First-principles data

r2SCAN+U+rVV10 predicts that monoclinic ZnIn₂CrCl₆ in Cm has a net magnetic moment μ of 0.00 μB/atom.
WC predicts that monoclinic SrCuCrS₃ in P2₁/m (↑↓↑↓ spin order) has a net magnetic moment μ of 0.00 μB/atom.
r2SCAN gives orthorhombic MgAlGeN₃ in Pna2₁ a net magnetic moment μ of 0.00 μB/atom.
PBEsol gives monoclinic LaZnC in C2/m a net magnetic moment μ of 0.00 μB/atom.
r2SCAN gives triclinic Ca₃Cr₃N₅ in P1̄ a net magnetic moment μ of 0.00 μB/atom.
r2SCAN predicts that tetragonal Hf₃Ge₂ in P4/mbm has a net magnetic moment μ of 0.00 μB/atom.
r2SCAN+U gives triclinic AlTiO₃ in P1 a net magnetic moment μ of 0.00 μB/atom.
r2SCAN gives triclinic Cu₃(TeO₃)Cl₃ in P1̄ a net magnetic moment μ of 0.00 μB/atom.
r2SCAN+rVV10 predicts that monoclinic Ag₃₂Sn₇ReSe₃₂ in Cm (remark: the magnetic order is undecided) has a net magnetic moment μ of 0.02 μB/atom.
r2SCAN predicts that monoclinic Sr₂LaIrO₆ in P2₁/c has a net magnetic moment μ of 0.20 μB/atom.
r2SCAN+U+rVV10 gives K3Ag2VCl9 in P-3m1 a net magnetic moment μ of 0.20 μB/atom.
r2SCAN predicts that monoclinic La₄NiSb in P2₁/m has a net magnetic moment μ of 0.00 μB/atom.
r2SCAN predicts that Fe2TiAl in Fm-3m has a net magnetic moment μ of 0.24 μB/atom. Experiment gives Fe2TiAl (phase not stated) a saturation moment per atom of 0.0275 μB (4.2 K).
r2SCAN gives monoclinic Ag(BF₄)F in C2/c a net magnetic moment μ of 0.00 μB/atom.
PBEsol+SOC gives tetragonal Ba₂MoZnN in P4/mmm a net magnetic moment μ of 0.29 μB/atom.
r2SCAN+U predicts that monoclinic Ni(SeO₃)₂ in P2₁/c has a net magnetic moment μ of 0.00 μB/atom.
r2SCAN gives Li8Cu5O10 in Cm a net magnetic moment μ of 0.00 μB/atom.
r2SCAN gives orthorhombic TaFeCoPt in Pmmm a net magnetic moment μ of 0.48 μB/atom.
r2SCAN+rVV10 gives Tl3RhPa2Se6 in C2/m a net magnetic moment μ of 0.14 μB/atom.
r2SCAN-L predicts that cubic Rb₂OsF₆ in Fm3̄m has a net magnetic moment μ of 0.22 μB/atom.
r2SCAN+U gives tetragonal Ba₅Gd₈Co₄O₂₁ in I4/m a net magnetic moment μ of 0.00 μB/atom.
r2SCAN gives rhombohedral Y₆Al₇ in R3̄m a net magnetic moment μ of 0.09 μB/atom.
HSE06 gives hexagonal LaFe₂Ge in P6₃/mmc a net magnetic moment μ of 1.08 μB/atom.
r2SCAN predicts that Na3Cu(CO3)(PO4) in P21/m has a net magnetic moment μ of 0.00 μB/atom.
r2SCAN+rVV10 gives GdHI2 in P63/mmc a net magnetic moment μ of 0.00 μB/atom.
r2SCAN gives tetragonal V₂CoPd₉ in P4/mmm a net magnetic moment μ of 0.00 μB/atom.
v2-sregTM gives the (001) face of orthorhombic CrPdAs in Pnma (thickness t = 15.1 Å) a net magnetic moment μ of 1.03 μB/atom.
r2SCAN+rVV10 gives C17H15NNiO5S in P-1 a net magnetic moment μ of 0.00 μB/atom.
r2SCAN predicts that the (001) face of monoclinic VSi₂O₆ in C2/c (thickness t = 5.0 Å) has a net magnetic moment μ of 0.11 μB/atom.
r2SCAN predicts that tetragonal CuBeSe₂ in P4̄m2 has a net magnetic moment μ of 0.00 μB/atom.
HSE06 predicts that monoclinic NaTaW₃O₁₂ in C2 has a net magnetic moment μ of 0.00 μB/atom.
r2SCAN gives orthorhombic LiHf₂N₃ in Immm a net magnetic moment μ of 0.00 μB/atom.